At the r2SCAN+rVV10 level, cubic lanthanum monosulfide (100) on top of cubic magnesium stannide (111) shows a shortest distance across the interface of 2.54 Å and an interfacial dipole of -1.06 eV.
At the r²SCAN level, lanthanum nickel phosphide (La2Ni3P4) in No. 115 shows a mean net atomic charge of La from Bader analysis of 1.57 e, a mean net atomic charge of Ni from Bader analysis of -0.02 e and a mean net atomic charge of P from Bader analysis of -0.77 e.
At the r²SCAN level, Sr2GaSi in Amm2 shows an EFG V_zz (Ga) of -2.49 ×10²¹ V/m², an electric field gradient asymmetry η at the gallium nucleus of 0.53, an absolute value of eQV_zz/h at the gallium nucleus of 10.3 MHz, a highest Ga NQR frequency of 5.38 MHz, an EFG V_zz (Si) of 1.57 ×10²¹ V/m² and an electric field gradient asymmetry η at the silicon nucleus of 0.99.
At the HSE level, barium aluminum uranium oxide (Ba3Al2UO8) in No. 164 shows a calculated bandgap of 3.3 eV.
At the r²SCAN level, potassium thallium osmium oxide (K2Tl2OsO6) in No. 12 shows a formation energy of -1.2 eV per atom.
According to r2SCAN+rVV10, hexagonal Nb2AlC(0001) on top of cubic cesium hexachloroplumbate(IV) (111) has a shortest distance across the interface of 2.51 Å and an interfacial dipole of -0.134 eV.
At the r²SCAN level, BaIn2Al intermetallic in No. 63 shows a ħω_p (intraband, unscreened) of 3.79 eV, a smallest principal value of unscreened ħω_p of 2.93 eV, an energy of the lowest-lying plasmon of 10.32 eV, a total solar absorptance of an opaque surface of 40 %, a luminous transmittance of a 10 nm thick film of 16 % and a spectral extent of optical hyperbolicity of 0.00 eV.
According to r2SCAN+U, copper iron fluoride (CuFeF6) in No. 225 has a mean net atomic charge of Cu from Bader analysis of 1.82 e, a mean net atomic charge of Fe from Bader analysis of 2.21 e and a mean net atomic charge of F from Bader analysis of -0.67 e.
At the r2SCAN with spin–orbit coupling level, CdGaSbSe in R3m (remark: The undoped crystal's own electrons and holes change the coefficient by 10 μV/K or more up to 10¹⁸ per cm³ at 600 K and up to 10¹⁸ at 900 K, and the second set's often at heavier doping and lower temperature too. Those values hang on the gap, and on giving electrons and holes the same relaxation time. r2SCAN usually makes a gap too narrow. HSE06 gives these bands a gap of 0.74 eV) shows a carrier concentration n = p in the undoped material at 300 K of 2.1e+14 cm⁻³, a carrier concentration n = p in the undoped material at 600 K of 5.7e+16 cm⁻³ and a carrier concentration n = p in the undoped material at 900 K of 5.4e+17 cm⁻³.
At the r²SCAN level, Sr2Pd4Ga3Al intermetallic in No. 115 shows a bulk modulus B_0 of 87 GPa.
At the r²SCAN level, V3Sb on diamond(110) shows an interface energy per unit area of 3.02 J/m^2.
At the r2SCAN, against HSE06's band edges level, iron substituting for gallium in GaGePN4 in No. 146 shows an acceptor charge transition level referenced to the VBM of 2.66 eV and an energy depth of the deepest Fe-related level of 2.14 eV.
According to r²SCAN, bismuth sulfate in No. 15 has an elastic modulus c46 of -2.2 GPa.
According to r²SCAN, Li3YBi2Se6 in C2/m has a formation energy of -1.2 eV per atom.
According to r²SCAN, barium strontium niobium oxide (Ba3SrNb2O9) in No. 176 has a crystallographic density D_x of 5.56 g/cm^3, an E_compound − E_competing phases of -28 meV atom⁻¹ and a cohesive energy of 6.27 eV per atom.
According to HSE, SiO2-La2O3 glass (molar ratio 68.4:31.6) (remark: a learned potential made the glass) has a calculated bandgap with tail states of 5.660 eV.
At the r²SCAN level, strontium ruthenium molybdenum oxide (Sr2RuMoO8) in No. 82 shows a maximum magnetic moment on an individual atom of 0.81 μ_B, a magnetisation μ_0M of 0.00 T and an energy of the lowest non-ferromagnetic order relative to the ferromagnetic state of -5 meV per magnetic atom.
At the r²SCAN level, the (0 0 1) surface plane of VSiAs in No. 129 shows a work function Φ of 5.1 eV.
According to r2SCAN+rVV10, Fm-3m SrO(100) on Pm-3m KZnF3(100) has a work of separation of 1.05 J/m^2, a shortest distance across the interface of 2.06 Å and an interfacial dipole of -2.18 eV.
According to r²SCAN, titanium ruthenium arsenide (TiRuAs) in No. 46 has an elastic modulus c11 of 268 GPa, an elastic modulus c12 of 148 GPa, an elastic modulus c13 of 150 GPa, an elastic modulus c22 of 297 GPa, an elastic modulus c23 of 156 GPa and an elastic modulus c33 of 344 GPa.
At the r2SCAN+U level, the (0 1 0) surface plane of FeAlO5P in No. 14 (O termination above AlO2) shows an out-of-plane displacement of outer oxygen atoms (positive away from the slab centre) of -0.40 Å.
According to r2SCAN+rVV10, C15H14N2O4 in No. 15 has an energy above the hull (EAH) of 228 meV atom⁻¹, a cohesive energy of 5.06 eV per atom and a crystallographic density D_x of 1.50 g/cm^3.
At the r²SCAN level, Ta and Y on each other's sites in Y3TaO7 in C2221 (charge: 0) shows an energy required to interchange two atoms on nearby lattice sites of 1.57 eV.
According to r²SCAN, BaSrC2O6 in No. 15 (at T = 300 K) has a percentage ratio of third-order to harmonic forces under classical thermal sampling of 13.
According to r²SCAN, sodium bismuth magnesium oxide (Na3BiMg2O6) in No. 12 has an energy above the hull (EAH) of 0.0 meV atom⁻¹, a cohesive energy of 4.19 eV per atom, a crystallographic density D_x of 5.09 g/cm^3 and a formation energy per atom including spin-orbit coupling of -1.986 eV per atom.
According to r2SCAN+rVV10 with HSE06 band edges, Rb on Tb's site in Rb2TbScTe4 in P2/m (remark: further charges may be stable; 4f levels left out) has a (-1/-2) charge transition level above the VBM of 0.31 eV and a (-1/-2) charge transition level below the CBM of 1.41 eV.
At the r2SCAN and r2SCAN+rVV10 level, Cd4Te2SeS in I-42m shows a largest linear electro-optic coefficient of 4.71 pm/V, a max. electro-optic FOM (n³r) of 85.2 pm/V and a max. EO figure of merit n³r/ε_r (ε_r parallel to the field) of 8.28 pm/V.
At the r²SCAN level, Ti3Ga on 3C-SiC(001) shows an interface energy per unit area of 1.82 J/m^2.
At the r²SCAN level, Nb5Al3 intermetallic in No. 140 shows a V/N of 17 Å³ per atom.
According to HSE, RbBa2MnCl8 in P-1 has a calculated bandgap of 1.8 eV.
At the r²SCAN level, TiNi2Cu in Pmmn shows a bulk modulus B_0 of 194 GPa.
At the HSE06 with r2SCAN's spin-orbit shift level, a vertical PtTeS/Mo0.75W0.25Se2 heterostructure of monolayers shows a calculated energy gap of Mo0.75W0.25Se2 of 1.776 eV and a calculated energy gap of PtTeS of 1.230 eV.